Calculated properties

With DFT-HSE06, we obtain for Ba5Au2N2 (space group C2/m) a calculated band gap of 0.00 eV.